DFT results

- YSc5 (P-62m): r2SCAN calculated E_g 0.0 eV
- zinc-blende BAs, V_{B}-mediated Ge_{B} diffusion, q=-2: RPA+ on r2SCAN's orbitals (remark: r2SCAN's gap at that k-point is only 0.44 eV in one structure, and the RPA is unsure at small gaps; r2SCAN's own value at that k-point differs by 0.45 eV from that with the cell's usual sampling, so the defect's levels disperse or its state differs; this method missed its lab check) E_mig for diffusion in three dimensions 3.76 eV